{"compound": "Li2CaYF8", "space_group": "I-4", "method": "HSE", "highest F on-site moment magnitude within atom-centered spheres [Bohr magnetons]": 0.14}
{"compound": "Bi2Ga2Au3", "space_group": "C2/m, monoclinic", "method": "r²SCAN", "modulus of rigidity (G) [GPa]": 13.1, "Young's modulus of elasticity [GPa]": 36.5, "Poisson's coefficient ν": 0.40, "mass density [g/cm3]": 11.3, "inverse volume compressibility [GPa]": 54.9, "universal anisotropy factor AU": 3.9}
{"compound": "Ba2Sn3O8", "space_group": "C2/m", "system": "Sb on Sn's site, site 2a at 0 0 0", "method": "HSE", "remark": "further charges may be stable", "(+/0) thermodynamic transition level above the valence band edge [eV]": 3.81, "donor ionization energy (+/0) [eV]": 0.05}
{"compound": "amorphous SnO2", "system": "interstitial H, mean over sites, Fermi level at the valence band's top, against H2 molecules", "method": "HSE", "remark": "this method failed its lab check; a learned potential made the glass", "formation energy in charge state +1 [eV]": -3.64}
{"compound": "Al6Au12Cu", "space_group": "R-3, rhombohedral", "method": "r²SCAN", "cell volume per atom [A^3/atom]": 17.0}
{"compound": "Sr3GeN3", "space_group": "R-3", "method": "r²SCAN", "elastic constant C11 [GPa]": 134, "elastic constant C12 [GPa]": 44.0, "elastic constant C13 [GPa]": 42.8, "elastic constant C33 [GPa]": 106, "elastic constant C44 [GPa]": 44.1, "elastic constant C14 [GPa]": -5.9}
{"compound": "NbCu3O4", "space_group": "I-42m, tetragonal", "system": "conduction-band electrons", "method": "HSE06 + SOC", "maximum PF/τ at 300 K [×10¹⁰ W/(m K² s)]": 3.0, "maximum PF/τ at 600 K [×10¹⁰ W/(m K² s)]": 8.4, "maximum PF/τ at 900 K [×10¹⁰ W/(m K² s)]": 15}
{"compound": "W2Zr3", "space_group": "I4/mmm, tetragonal", "system": "+1.6% uniaxial strain parallel to [001]", "method": "LDA", "cell volume per atom [A^3/atom]": 18.7}
{"compound": "Sn4PtPdSr2", "space_group": "Amm2, orthorhombic", "method": "r²SCAN", "remark": "metallic, and in good metals electrons carry most of the heat", "B/G": 2.47, "longitudinal speed of sound [km/s]": 3.39, "transverse speed of sound [km/s]": 1.74, "mean sound velocity vm [km/s]": 1.95, "TD [K]": 197, "lower limit of lattice thermal conductivity [W/mK]": 0.44}
{"compound": "Sn3Ag4Se8", "space_group": "R-3m, rhombohedral", "method": "r2SCAN+rVV10", "mass density [g/cm3]": 6.41, "E_hull (compound itself excluded from the hull) [meV per atom]": 27, "cohesive energy [eV atom⁻¹]": 3.27, "density of states at the Fermi energy [per eV per atom]": 0.21}
{"compound": "TiScGe", "space_group": "I4/mmm, tetragonal", "method": "r²SCAN", "plasma frequency [eV]": 2.81, "rms Fermi velocity ⟨v_F²⟩^(1/2) [×10⁵ m/s]": 3.39, "interconnect figure of merit ρλ [×10⁻¹⁶ Ω m²]": 22.2, "lowest plasma frequency ωp [eV]": 2.37, "largest intraband plasma frequency [eV]": 3.01, "ρλ product along the best axis [×10⁻¹⁶ Ω m²]": 19.1}
{"compound": "Au3Ge2", "space_group": "P-1, triclinic", "system": "(100) face, 9.8 Å thick film", "method": "LDA", "density of states within about 0.2 eV of the Fermi energy [states/eV per atom]": 0.381}
{"compound": "ZrSe4", "space_group": "P21, monoclinic", "method": "r2SCAN+rVV10", "mass density [g/cm3]": 5.18, "E_hull (compound itself excluded from the hull) [meV per atom]": 70, "cohesive energy [eV atom⁻¹]": 4.28}
{"compound": "NiV3Hf2", "space_group": "R-3m, rhombohedral", "method": "r²SCAN", "B0 [GPa]": 168}
{"compound": "PtSr6As2N", "space_group": "P21/c, monoclinic", "method": "r2SCAN+rVV10", "mean net atomic charge of Sr from Bader analysis [e]": 1.34, "mean net atomic charge of Pt from Bader analysis [e]": -1.94, "mean net atomic charge of As from Bader analysis [e]": -2.05, "mean net atomic charge of N from Bader analysis [e]": -2.02}
{"compound": "double-layer MnBi2Te4", "method": "r2SCAN+rVV10", "normal stiffness per unit area [GPa/nm]": 30.5, "tangential interface stiffness (Kt) [GPa/nm]": 14.8, "spacing between the closest atomic planes of the two layers [Å]": 3.07}
{"compound": "amorphous Sb17Se73S10", "method": "r2SCAN+rVV10", "remark": "a learned potential made the glass; this method failed its lab check; its conductivities tend to be low", "Allen–Feldman thermal conductivity κAF at 300 K [W/mK]": 0.136, "thermal diffusivity (300 K) [mm²/s]": 0.104}
{"compound": "Al3AuZr3Si2", "space_group": "P-62m, hexagonal", "method": "r²SCAN", "reflection dip wavelength λ_dip [nm]": 440, "dip reflectance [%]": 47}
{"compound": "Ga2PdPtV2", "space_group": "P-6m2, hexagonal", "method": "OFR2", "remark": "not the ground state; doubtful", "cell volume per atom [A^3/atom]": 14.1}
{"compound": "Ru10CrNb5B4", "space_group": "P4/m, tetragonal", "method": "r²SCAN", "mean Bader atomic volume of niobium [Å3]": 12.7, "mean Bader atomic volume of chromium [Å3]": 10.1, "mean Bader atomic volume of ruthenium [Å3]": 15.8, "mean Bader atomic volume of boron [Å3]": 7.2}
{"compound": "Al7Au4Sc3", "space_group": "C2/m, monoclinic", "method": "r²SCAN", "CIE L*": 79, "colour parameter a*": 1, "b*": 4, "CIELAB chroma C*": 4}
{"compound": "PuNa3S4", "space_group": "P2/c, monoclinic", "method": "r²SCAN", "magnetic polarization J [T]": 0.19}
{"compound": "Sn2Ti", "space_group": "Fddd, orthorhombic", "method": "r²SCAN", "mass density [g/cm3]": 7.04, "E_hull (compound itself excluded from the hull) [meV per atom]": 42, "cohesive energy [eV atom⁻¹]": 3.95, "density of states at the Fermi energy [per eV per atom]": 0.67}
{"compound": "Mg2PdO4", "space_group": "Cmmm", "method": "r2SCAN+D3(BJ)", "remark": "doubtful", "electron band mass [m_0]": 0.74}